PBE+U predicts that SrFe₅O₈ (P4/m, #83) has a cell volume (14 atoms) of 207.5 Å³.

r²SCAN gives SrAsH (P2₁/m, #11) a cell volume V (Z = 2) of 134.3 Å³ and a volume per atom of 22.39 Å³.